formula, space group, case, method, remark, result
α-MnF4, -, -, r2SCAN+U shifted to the HSE06 gap, -, RI (long-wavelength limit) 1.72; ε∞ 2.95; 589 nm refractive index 1.76; long-wavelength birefringence 0.006; optical anisotropy Δn (589 nm) 0.008; Abbe coefficient 27
Y2Rh5Sb2, P4/mmm, -, r²SCAN, -, unscreened free-electron (Drude) plasma energy 3.25 eV; lowest-energy plasmon 12.80 eV; localised surface plasmon Q factor (−ε1/ε2) for 633 nm light 0.14; absorptance averaged over the solar spectrum in the opaque limit 39 %; fraction of daylight transmitted by a 10-nm-thick film 23 %; width of the energy range where the principal components of Re ε differ in sign 0.00 eV
Tl4SbBr7, C2/m, -, r2SCAN+rVV10, -, ΔHf -0.8 eV/atom
film of Fm-3m silver (111) on R-3 La4Ti3O12 (0001), -, -, r2SCAN+rVV10, -, shortest distance across the interface 2.68 Å; interfacial dipole shift 1.87 eV
MgBeSe2, Cm, -, r²SCAN, -, lowest optical phonon frequency at Γ (imaginary shown as negative) 63.60 cm^-1
titanite-type CaGe2O5, C2/c, "lithium substitutional on calcium, optimal growth conditions for forming the defect", r2SCAN with HSE06 band edges, further charges may be stable, formation energy ΔEf with the Fermi level at the center of the bandgap 0.77 eV
MgP4, P21/c, "vacancy on the magnesium sublattice, optimal growth conditions for forming the defect", r2SCAN with HSE06 band edges, further charges may be stable, ΔEf(q = 0) with the Fermi energy at the VBM 3.09 eV; ΔEf(q = -1) with the Fermi energy at the VBM 3.13 eV; ΔEf(q = -2) with the Fermi energy at the VBM 3.29 eV
Y3AlO6, R-3, electrons, r2SCAN + spin-orbit coupling, -, peak τ-scaled power factor σS²/τ at room temperature 25 ×10¹⁰ W/(m K² s); peak τ-scaled power factor σS²/τ at 600 K 38 ×10¹⁰ W/(m K² s); peak τ-scaled power factor σS²/τ at 900 K 44 ×10¹⁰ W/(m K² s)
PbSe2, I4/mcm, -, MACE-MPA-0 (machine-learned potential), -, lowest optical phonon frequency at Γ (imaginary shown as negative) -34.54 cm^-1
alpha-VIr, Cmmm, -, LDA, without LO-TO splitting, top zone-centre optical mode 342 cm^-1
mitrofanovite Pt3Te4, R-3m, T = 300 K, r2SCAN+rVV10, -, median free path of the heat carriers 52 nm; κ-weighted median phonon speed 1.7 km/s; median lifetime of heat-carrying phonons 25 ps
Ag2PdCl4, Cmce, -, r²SCAN, -, conduction-band density-of-states effective mass 4.8 m_e; effective density of states in the conduction band at room temperature 2.6e+20 cm⁻³; E_CB2 − E_CB1 0.00 eV; hole effective mass 1.2 m_e; hole density-of-states effective mass 1.4 m_e; effective density of states in the valence band at room temperature 4.1e+19 cm⁻³